Computed values

CaNbRh (P4/nmm, #129); r2SCAN+rVV10; interband part of Im ε(ω) at a photon energy of 3 eV: 12; interband part of Im ε(ω) at a photon energy of 5 eV: 8.7
Sc2TiRh3 (P4/mmm); DFT-r2SCAN; interband part of Im ε(ω) at a photon energy of 0.5 eV: 62; interband part of Im ε(ω) at a photon energy of 0.75 eV: 46; interband part of Im ε(ω) at a photon energy of 1 eV: 37; interband part of Im ε(ω) at a photon energy of 1.25 eV: 26; interband part of Im ε(ω) at a photon energy of 1.5 eV: 18; interband part of Im ε(ω) at a photon energy of 2 eV: 12